Simulation summary

CaAs2O6 in P6_3/mcm by r2SCAN shifted to the HSE06 gap -> refractive index at 589 nm (across c) 1.84, refractive index at 589 nm (along c) 1.79 [lab value: CaAs2O6 (P-31m): refractive index 1.635 (at 589 nm, greatest principal value), refractive index 1.629 (at 589 nm, least principal value)]
Rh4CoPtAl6 in P4/mmm by AM05 -> magnetic moment 0.01 μB/atom
Mg4In7Ga in P-1 by r2SCAN -> electrons per atom (filled shells, Ga 4p) 2.1, band centre from the Fermi level (filled shells, Ga 4p) -3.33 eV
Mn3B in Cmcm by r2SCAN -> shear modulus 117 GPa, Young's modulus 261 GPa
silicon pyrophosphate (SiP2O7) in P6_3/m by r2SCAN -> highest polar longitudinal frequency 1292 cm-1
MgZnSSe in Pmm2, (001) in-plane biaxial strain of +2%, no out-of-plane cell relaxation by HSE06 -> theoretical band gap 3.00 eV
MgIrCuAl in F-43m by MACE-MPA-0 (machine-learned potential) -> lowest optical phonon at the zone centre (negative if imaginary) 109.3 cm⁻¹
Cs2ZnZr2F12·6H2O in P21/c by r2SCAN -> mean Bader basin volume (Cs) 35.3 Å³, mean Bader basin volume (Zn) 8.9 Å³, mean Bader basin volume (Zr) 9.5 Å³, mean Bader basin volume (O) 17.9 Å³, mean Bader basin volume (H) 1.8 Å³, mean Bader basin volume (F) 16.0 Å³
BaTiRuO6 in P312 by r2SCAN -> hole mass (in the ab plane) 2.3 m_e
LaIr2SnSb in P4/nmm by r2SCAN -> colour CIELAB (L*) 71, colour CIELAB (a*) -2, colour CIELAB (b*) 0.00, colour CIELAB (C*) 2
CaCuScTeSe2 in Cmcm by r2SCAN -> electron Frohlich coupling 1.59, electron polaron binding 46 meV, electron polaron mass 1.3 m_e, mean longitudinal polar phonon 29 meV
Ta2Se9 in P-1 by r2SCAN+rVV10 -> theoretical band gap 0.68 eV
CaGa4S7 in Pmn2_1 by HSE06 -> theoretical least direct gap 3.79 eV, theoretical band gap with spin-orbit coupling 3.79 eV
HoPtIn in P-62m by r2SCAN -> states at the Fermi level per eV per atom of its element (Ho 5d) 1.01, states at the Fermi level per eV per atom of its element (Pt 5d) 0.25, states at the Fermi level per eV per atom of its element (In 5s) 0.026, states at the Fermi level per eV per atom of its element (In 5p) 0.82
Li3MnTi2S6 in C2/m by r2SCAN -> magnetic moment 0.00 μB/atom
Ac2HfO2N2 in I4/mmm by r2SCAN -> hole mass (in the ab plane) 0.31 m_e, hole mass (along c) 31 m_e
Pd3NiSe6 in R3 by mBEEF (remark: doubtful) -> density of states within about 0.4 eV of the Fermi level 0.472 states/eV per atom
C15H12N2O6 in P-1 by r2SCAN+rVV10 -> electrons per atom (filled shells, N 2p) 2.7, band centre from the valence band top (filled shells, N 2p) -6.25 eV
Li3La3Sb4 in I-43d by r2SCAN -> formation energy -1.04 eV/atom
Mo2OsB2 in Pnnm by r2SCAN -> bulk modulus 339 GPa
AgInZrS4 in Imma by r2SCAN -> electron Frohlich coupling 1.17, electron polaron binding 35 meV, electron polaron mass 0.49 m_e, hole Frohlich coupling 1.50, hole polaron binding 43 meV, mean longitudinal polar phonon 29 meV
Ba4SnSi2Ge9 in Cm by PBEsol -> mean distance from Sn to its 5 nearest neighbours 2.842 Å, mean distance from Si to its 5 nearest neighbours 2.654 Å
Zr3AuC2 in P63/mmc by r2SCAN -> interband ε2 (3 eV) 16, interband ε2 (5 eV) 8.3
zincblende magnesium sulfide by HSE06+D3 -> magnetic moment 0.00 μB/atom